Computed values

Q: What does r2SCAN+rVV10 give for Ba₃Au₄Bi₄ (Immm, no. 71)?
A: The formation energy relative to the convex hull is 73 meV per atom, the energy of cohesion is 3.61 eV/atom, the density of states at the Fermi level is 0.22 per eV per atom, the band-structure Sommerfeld coefficient γ_band is 5.7 mJ/(mol K²), the ρ is 9.87 g/cm³ and the formation energy E_f calculated with spin–orbit coupling (SOC) is -0.658 eV/atom.

Q: What does DFT (r2SCAN) give for ε-Ti₂N (P4₂/mnm, no. 136)?
A: The formation energy relative to the convex hull is 0.0 meV per atom, the energy of cohesion is 6.18 eV/atom, the density of states at the Fermi level is 0.45 per eV per atom, the band-structure Sommerfeld coefficient γ_band is 3.21 mJ/(mol K²) and the ρ is 4.95 g/cm³.
In the lab, it shows a density of 4.913 g/cm³ (X-ray density).